Calculated properties

NbRuGe [#62] was studied in DFT-r2SCAN, where its interband ε2 at 0.5 eV equals 24, its interband ε2 at 0.75 eV equals 33, its interband ε2 at 1 eV equals 44, its interband ε2 at 1.25 eV equals 44, its interband ε2 at 1.5 eV equals 31 and its interband ε2 at 2 eV equals 27.

Within r2SCAN+rVV10, La2AgBi4 [#115] is found to have an interband ε2 at 3 eV of 15 and an interband ε2 at 5 eV of 7.6.